Simulation summary

In1 Na1 Sn1 Te4 (space group I-4, tetragonal) was studied in r2SCAN+rVV10, where its unit cell volume equals 534.0 Å³ and its number of atoms in the cell equals 14.
LaRh2H4 (space group I41/a) was studied in r2SCAN, where its unit cell volume equals 294.6 Å³ and its number of formula units Z equals 4.
H3 Na1 O6 Se2 (space group P21/c, monoclinic) was studied in optB86b-vdW, where its unit cell volume (Z = 2) equals 280.3 Å³ and its volume per atom equals 11.68 Å³.
B2 FeAl was studied in MACE-MPA-0 (machine-learned potential), where its unit cell volume equals 23.33 Å³ and its number of formula units Z equals 1.
Within r2SCAN+U, LiCaMg4Cr4Si5O20(AsO4) (space group C2) is found to have a unit cell volume of 1621 Å³ and a number of atoms in the cell of 160.
Ba1 Ca1 O6 Ru1 Sr1 (space group F-43m, cubic) was studied in LDA (remark: not the ground state; doubtful), where its unit cell volume (40 atoms) equals 539.2 Å³ and its volume per atom equals 13.48 Å³.
Within rVV10, C8H10N2 (space group P21/c, monoclinic) is found to have a unit cell volume of 342.5 Å³ and a number of formula units Z of 2.
Within PBE0, Ba1 Hf2 O7 Sr2 (space group I4/mmm, tetragonal) is found to have a unit cell volume of 359.5 Å³ and a number of atoms in the cell of 24.
Pb3(PO4)2 (space group C2/c) was studied in r2SCAN, where its unit cell volume (Z = 4) equals 793.0 Å³.
Within GFN1-xTB (tight binding), Al7 As8 Ga1 (space group Pm, monoclinic) is found to have a unit cell volume of 351.6 Å³, a number of formula units Z of 1 and a volume per atom of 21.97 Å³.
Within r2SCAN, Nb2 O7 Ti1 (space group Cm, monoclinic) is found to have a unit cell volume of 802.8 Å³ and a number of formula units Z of 6.
Within r2SCAN, B2 IrAl (space group Pm-3m) is found to have a unit cell volume of 26.97 Å³ and a number of formula units Z of 1.
Within r2SCAN, Sr3LaZnRuO8 (space group Amm2) is found to have a unit cell volume of 387.5 Å³ and a number of formula units Z of 2.
Within r2SCAN, F1 O5 Sb1 Te1 (space group Imma, orthorhombic) is found to have a unit cell volume (32 atoms) of 527.4 Å³.
Ge3 Si1 (space group P-4m2, tetragonal) was studied in LDA, where its unit cell volume equals 84.77 Å³ and its number of atoms in the cell equals 4.
Am1 Cl3 (space group P63/m, hexagonal) was studied in PBEsol, where its unit cell volume (Z = 2) equals 191.6 Å³.
Within PBEsol, Pd8ZnIn2 (space group C2/m) is found to have a unit cell volume (22 atoms) of 336.7 Å³.
ZnSO4·7H2O (space group P212121, orthorhombic) was studied in vdW-DF-cx, where its unit cell volume (Z = 4) equals 952.6 Å³.
Au1 I1 (space group P42/ncm, tetragonal) was studied in BLYP (remark: it relaxed far from the starting structure), where its unit cell volume equals 740.8 Å³ and its number of atoms in the cell equals 8.
Within SevenNet-0 (machine-learned potential), C2 Hf1 N2 Ti2 Zr1 (space group C2/m, monoclinic) is found to have a unit cell volume of 360.5 Å³ and a number of atoms in the cell of 32.
Within r2SCAN, gamma-Li3PO4 is found to have a unit cell volume (Z = 4) of 312.3 Å³ and a volume per atom of 9.760 Å³.
Br2 I1 Rb1 (space group R-3m, rhombohedral) was studied in PBEsol, where its unit cell volume (hexagonal axes) equals 637.3 Å³ and its number of formula units Z equals 3.
Within PET-OMAD-S+D3(BJ) (machine-learned potential), sinoite (Si2N2O) is found to have a unit cell volume of 235.0 Å³ and a number of formula units Z of 4.
Al1 Ga1 Sc1 (space group Pmma, orthorhombic) was studied in r2SCAN, where its unit cell volume equals 106.8 Å³ and its number of formula units Z equals 2.